According to r2SCAN, tetragonal Au<sub>2</sub>BiZn<sub>2</sub> (space group I4/mmm, tetragonal) has an interband ε2 (3 eV) of 11 and an interband ε2 (5 eV) of 4.7.

At the r²SCAN+rVV10 level, tetragonal SbSn<sub>2</sub>Sr (space group P4/mmm, tetragonal) shows an interband ε2 (0.5 eV) of 75, an interband ε2 (0.75 eV) of 66, an interband ε2 (1 eV) of 57, an interband ε2 (1.25 eV) of 41, an interband ε2 (1.5 eV) of 33 and an interband ε2 (2 eV) of 17.

At the r2SCAN level, Mg7Sn (space group I4/mmm) shows an interband ε2 (3 eV) of 5.9 and an interband ε2 (5 eV) of 1.1.

At the r2SCAN level, orthorhombic Ru<sub>5</sub>V<sub>2</sub>W (space group Pbam, orthorhombic) shows an interband ε2 (3 eV) of 37 and an interband ε2 (5 eV) of 12.

At the r2SCAN level, orthorhombic CaCuSn (space group Pnma, orthorhombic) shows an interband ε2 (3 eV) of 10 and an interband ε2 (5 eV) of 6.2.

According to r2SCAN, orthorhombic B<sub>2</sub>RuTm (space group Pnma, orthorhombic) has an interband ε2 (0.5 eV) of 45, an interband ε2 (0.75 eV) of 22, an interband ε2 (1 eV) of 17, an interband ε2 (1.25 eV) of 18, an interband ε2 (1.5 eV) of 23 and an interband ε2 (2 eV) of 22.

According to r2SCAN, Mg2ZrGa (space group P4/mmm) has an interband ε2 (0.5 eV) of 28, an interband ε2 (0.75 eV) of 22, an interband ε2 (1 eV) of 22, an interband ε2 (1.25 eV) of 24, an interband ε2 (1.5 eV) of 21 and an interband ε2 (2 eV) of 15.

According to r2SCAN, cubic Mn (space group I-43m, cubic) has an interband ε2 (3 eV) of 14 and an interband ε2 (5 eV) of 8.7.

At the r2SCAN level, monoclinic GaRh<sub>2</sub>Sr<sub>2</sub> (space group C2/c, monoclinic) shows an interband ε2 (0.5 eV) of 44, an interband ε2 (0.75 eV) of 35, an interband ε2 (1 eV) of 21, an interband ε2 (1.25 eV) of 19, an interband ε2 (1.5 eV) of 18 and an interband ε2 (2 eV) of 18.

At the r2SCAN level, monoclinic Ag<sub>8</sub>GaIn<sub>2</sub> (space group C2/m, monoclinic) shows an interband ε2 (3 eV) of 6.6 and an interband ε2 (5 eV) of 3.4.

According to r2SCAN, tetragonal Ca<sub>2</sub>CuPt<sub>4</sub>Sn<sub>3</sub> (space group P-4m2, tetragonal) has an interband ε2 (0.5 eV) of 78, an interband ε2 (0.75 eV) of 38, an interband ε2 (1 eV) of 25, an interband ε2 (1.25 eV) of 28, an interband ε2 (1.5 eV) of 22 and an interband ε2 (2 eV) of 12.

At the r2SCAN level, tetragonal F<sub>4</sub>Fr<sub>2</sub>Yb (space group I4/mmm, tetragonal) shows an interband ε2 (3 eV) of 0.77 and an interband ε2 (5 eV) of 0.08.

According to r2SCAN, BaIrAl9 (space group P63/mmc) has an interband ε2 (0.5 eV) of 52, an interband ε2 (0.75 eV) of 49, an interband ε2 (1 eV) of 47, an interband ε2 (1.25 eV) of 49, an interband ε2 (1.5 eV) of 35 and an interband ε2 (2 eV) of 31.

According to r2SCAN, Sc8O3N5 (space group R-3m) has an interband ε2 (0.5 eV) of 3.5, an interband ε2 (0.75 eV) of 1.2, an interband ε2 (1 eV) of 0.75, an interband ε2 (1.25 eV) of 0.92, an interband ε2 (1.5 eV) of 0.94 and an interband ε2 (2 eV) of 0.59.

According to r2SCAN, La3NiAl4 (space group Pmmn) has an interband ε2 (3 eV) of 12 and an interband ε2 (5 eV) of 7.5.

At the r2SCAN level, rhombohedral AgMg<sub>4</sub>Pd<sub>2</sub>Pt (space group R-3m, rhombohedral) shows an interband ε2 (3 eV) of 6.8 and an interband ε2 (5 eV) of 3.3.

According to r2SCAN, orthorhombic Au<sub>2</sub>In<sub>3</sub>Y (space group Pmc2<sub>1</sub>, orthorhombic) has an interband ε2 (0.5 eV) of 79, an interband ε2 (0.75 eV) of 68, an interband ε2 (1 eV) of 71, an interband ε2 (1.25 eV) of 55, an interband ε2 (1.5 eV) of 39 and an interband ε2 (2 eV) of 28.

According to r2SCAN, Sr2Zn5Si3 (space group P4mm) has an interband ε2 (0.5 eV) of 18, an interband ε2 (0.75 eV) of 12, an interband ε2 (1 eV) of 19, an interband ε2 (1.25 eV) of 16, an interband ε2 (1.5 eV) of 18 and an interband ε2 (2 eV) of 19.

According to r2SCAN, orthorhombic MoVW<sub>6</sub> (space group Cmmm, orthorhombic) has an interband ε2 (3 eV) of 22 and an interband ε2 (5 eV) of 24.

At the r2SCAN level, monoclinic Au<sub>3</sub>Pd<sub>4</sub>Sb<sub>2</sub> (space group C2/m, monoclinic) shows an interband ε2 (0.5 eV) of 76, an interband ε2 (0.75 eV) of 54, an interband ε2 (1 eV) of 27, an interband ε2 (1.25 eV) of 16, an interband ε2 (1.5 eV) of 16 and an interband ε2 (2 eV) of 16.

At the r2SCAN level, V5Ru4Rh (space group P4/mmm) shows an interband ε2 (0.5 eV) of 70, an interband ε2 (0.75 eV) of 43, an interband ε2 (1 eV) of 33, an interband ε2 (1.25 eV) of 31, an interband ε2 (1.5 eV) of 29 and an interband ε2 (2 eV) of 30.

According to r²SCAN+rVV10, orthorhombic Bi<sub>2</sub>SrZn (space group Pnma, orthorhombic) has an interband ε2 (3 eV) of 20 and an interband ε2 (5 eV) of 8.3.

According to r2SCAN, tetragonal AuHf<sub>4</sub>Ir (space group P4/mmm, tetragonal) has an interband ε2 (0.5 eV) of 44, an interband ε2 (0.75 eV) of 47, an interband ε2 (1 eV) of 37, an interband ε2 (1.25 eV) of 25, an interband ε2 (1.5 eV) of 27 and an interband ε2 (2 eV) of 20.

At the r2SCAN level, hexagonal Au<sub>2</sub>Ba<sub>3</sub>Ga<sub>6</sub>La (space group P6/mmm, hexagonal) shows an interband ε2 (0.5 eV) of 38, an interband ε2 (0.75 eV) of 28, an interband ε2 (1 eV) of 29, an interband ε2 (1.25 eV) of 27, an interband ε2 (1.5 eV) of 19 and an interband ε2 (2 eV) of 11.

At the r2SCAN level, Rh5B2 (space group C2/c) shows an interband ε2 (3 eV) of 14 and an interband ε2 (5 eV) of 8.1.

According to r2SCAN, rhombohedral Ir<sub>3</sub>Se<sub>8</sub> (space group R-3, rhombohedral) has an interband ε2 (3 eV) of 17 and an interband ε2 (5 eV) of 11.

At the r²SCAN+U level, hexagonal AgNiO<sub>2</sub> (space group P6<sub>3</sub>/mmc, hexagonal) shows an interband ε2 (3 eV) of 1.6 and an interband ε2 (5 eV) of 9.0.

At the r2SCAN level, monoclinic PtRh<sub>2</sub>Ru<sub>3</sub> (space group C2/m, monoclinic) shows an interband ε2 (0.5 eV) of 191, an interband ε2 (0.75 eV) of 107, an interband ε2 (1 eV) of 94, an interband ε2 (1.25 eV) of 67, an interband ε2 (1.5 eV) of 51 and an interband ε2 (2 eV) of 36.

According to r2SCAN, monoclinic AgAl<sub>6</sub>Ca<sub>2</sub> (space group C2/m, monoclinic) has an interband ε2 (0.5 eV) of 63, an interband ε2 (0.75 eV) of 49, an interband ε2 (1 eV) of 41, an interband ε2 (1.25 eV) of 37, an interband ε2 (1.5 eV) of 33 and an interband ε2 (2 eV) of 27.

According to r2SCAN, Ti4Cu2O (space group Fd-3m) has an interband ε2 (0.5 eV) of 48, an interband ε2 (0.75 eV) of 38, an interband ε2 (1 eV) of 30, an interband ε2 (1.25 eV) of 30, an interband ε2 (1.5 eV) of 28 and an interband ε2 (2 eV) of 20.

At the r2SCAN level, cubic CaPPt (space group P2<sub>1</sub>3, cubic) shows an interband ε2 (3 eV) of 12 and an interband ε2 (5 eV) of 4.8.

According to r2SCAN, orthorhombic Co<sub>3</sub>Ni (space group Cmmm, orthorhombic) has an interband ε2 (0.5 eV) of 71, an interband ε2 (0.75 eV) of 46, an interband ε2 (1 eV) of 33, an interband ε2 (1.25 eV) of 27, an interband ε2 (1.5 eV) of 21 and an interband ε2 (2 eV) of 18.